DFT results

Calculations on Cd3Hg2Zn3S8 (space group P3m1) with PBEsol yield a unit cell volume of 363.5 Å³ and a number of formula units Z of 1.
With MACE-MPA-0 (machine-learned potential), we obtain for cubic PbSrRu2O6 (space group Fm-3m, #225) a unit cell volume of 511.4 Å³ and a number of atoms in the cell of 40.
With PET-OMat-S (machine-learned potential), we obtain for pyrolusite (manganese(IV) oxide) (remark: not the ground state) a volume of the unit cell (6 atoms) of 58.57 Å³.
Calculations on Ti3AuIn2 (space group P4/mmm) with SOGGA yield a unit cell volume of 105.5 Å³, a number of atoms in the cell of 6 and a volume per atom of 17.59 Å³.
Calculations on orthorhombic GdMnCu4Pb (space group Pnma, #62) with PBE+U yield a cell volume (Z = 4) of 474.3 Å³ and a volume per atom of 16.94 Å³.
With r2SCAN+rVV10, we obtain for hexagonal BaV6O11 (space group P63/mmc, #194) a unit cell volume of 382.3 Å³, a number of formula units Z of 2 and a volume per atom of 10.62 Å³.
With PBEsol, we obtain for rhombohedral Ba6MoWO12 (space group R-3, #148) a conventional cell volume (hexagonal axes) of 1080 Å³, a number of formula units Z of 3 and a volume per atom of 18.00 Å³.
With OFR2, we obtain for tetragonal nickel monogermanide (NiGe) (space group P4/nmm, #129) a cell volume of 51.47 Å³, a number of atoms in the cell of 4 and a volume per atom of 12.87 Å³.
With PET-OMat-S (machine-learned potential), we obtain for trigonal MgLaNi2As2 (space group P-3m1, #164) a cell volume (Z = 1) of 104.8 Å³ and a volume per atom of 17.46 Å³.
With GAM, we obtain for InAl2PSb2 (space group Imm2) a unit cell volume of 349.1 Å³ and a number of atoms in the cell of 12.
With r²SCAN, we obtain for Nb3Al2 (space group P4/mbm) a unit cell volume of 170.7 Å³ and a number of formula units Z of 2.
Calculations on MgZr3Fe8 (space group R3m) with r²SCAN yield a cell volume V (hexagonal axes) of 525.2 Å³ and a number of formula units Z of 3.
Calculations on monoclinic barium metatantalate (BaTa2O6) (space group C2/m, #12) with vdW-DF2 yield a unit-cell volume (18 atoms) of 300.7 Å³.
Calculations on tetragonal TaNbZn6 (space group P4/mmm, #123) with r²SCAN yield a cell volume V of 118.1 Å³ and a number of formula units Z of 1.
Calculations on triclinic C19H17NS (space group P-1, #2) with r2SCAN+rVV10 yield a unit-cell volume (76 atoms) of 712.9 Å³ and a volume per atom of 9.380 Å³.
With r2SCAN+rVV10, we obtain for monoclinic BiScO4 (space group P2/c, #13) a cell volume V (12 atoms) of 150.0 Å³ and a volume per atom of 12.50 Å³.
Calculations on tetragonal In2ThO4 (space group P4/mmm, #123) with r²SCAN yield a unit cell volume (Z = 1) of 118.1 Å³ and a volume per atom of 16.87 Å³.
Calculations on orthorhombic TiNb5 (space group Cmmm, #65) with PBEsol yield a conventional cell volume (Z = 2) of 207.8 Å³.
With PBEsol, we obtain for tetragonal Mg2ZrCu (space group I4/mmm, #139) a volume of the conventional unit cell (16 atoms) of 300.2 Å³.
Calculations on rhombohedral SrMgSSe (space group R3m, #160) with PBEsol yield a unit cell volume (hexagonal axes, Z = 3) of 278.9 Å³ and a volume per atom of 23.24 Å³.
Calculations on Na2MnF6 (space group P-3m1) with PBE+U yield a unit cell volume of 370.7 Å³, a number of formula units Z of 3 and a volume per atom of 13.73 Å³.
With r2SCAN+SOC, we obtain for hexagonal LiBaP (space group P-62m, #189) a volume of the conventional unit cell (Z = 3) of 233.7 Å³.
Calculations on monoclinic La8Bi2Te4SeS (space group C2/m, #12) with r²SCAN yield a cell volume of 1061 Å³, a number of formula units Z of 2 and a volume per atom of 33.14 Å³.
With r²SCAN, we obtain for Cs4Rb4ZnHgBi4 (space group C2/m) a unit-cell volume of 1520 Å³, a number of formula units Z of 2 and a volume per atom of 54.30 Å³.